Calculated properties

Compound	Space group	Theory	Remark	Result
AgTaP2	R-3m, No. 166	DFT (PBE)	-	unit cell volume (hexagonal axes) 210.2 Å³; number of formula units Z 3; volume per atom 17.52 Å³
Cd3HgZn3S7	R3m, No. 160	DFT (r2SCAN)	-	volume of the conventional unit cell (hexagonal axes) 962.5 Å³; number of formula units Z 3
Pd5Cu5B2	F-43m, No. 216	DFT (r2SCAN)	-	conventional cell volume 1165 Å³; number of atoms in the cell 96
Hf8MoW3Pb4	I4/mmm	DFT (PBEsol)	-	cell volume 639.7 Å³; number of atoms in the cell 32
half-Heusler MnNiSb	F-43m, No. 216	HSE06+D3	-	cell volume V 199.3 Å³; number of formula units Z 4; volume per atom 16.61 Å³
Ti2NiB2	Cmmm, No. 65	DFT (r2SCAN)	-	cell volume (Z = 2) 104.6 Å³
YTi2Co3	P4/mmm, No. 123	DFT (r2SCAN)	-	unit-cell volume (6 atoms) 90.60 Å³; volume per atom 15.10 Å³
Cs2TcBr5Cl	I4mm	r²SCAN+rVV10	-	cell volume 589.7 Å³; number of atoms in the cell 18; volume per atom 32.76 Å³
Rh2Ni3Al10	P4/mmm, No. 123	PET-OMat-S (machine-learned potential)	-	unit cell volume (Z = 1) 238.5 Å³
La6CoIn2	I4/mmm, No. 139	DFT (r2SCAN)	-	cell volume 573.3 Å³; number of formula units Z 2
TiSnS3Se	Pm, No. 6	DFT (LDA)	-	cell volume V 123.6 Å³; number of atoms in the cell 6; volume per atom 20.60 Å³
Ta2TiVFe2	C2/m, No. 12	PET-OMat-S (machine-learned potential)	-	unit cell volume 172.9 Å³; number of atoms in the cell 12
CuTa2Te4	C2/m, No. 12	DFT (r2SCAN)	-	unit-cell volume (14 atoms) 334.2 Å³; volume per atom 23.87 Å³
LaPdAu2	Pmmn, No. 59	DFT (r2SCAN)	-	cell volume 167.1 Å³; number of formula units Z 2
rock-salt CaS	Fm-3m	DFT (PBEsol)	-	unit cell volume (8 atoms) 179.3 Å³
NaSO2Br	P21/m	DFT (r2SCAN)	doubtful: it relaxed to a cell whose proportions differ from the given one's by over 8%	unit-cell volume 212.1 Å³; number of formula units Z 2; volume per atom 21.21 Å³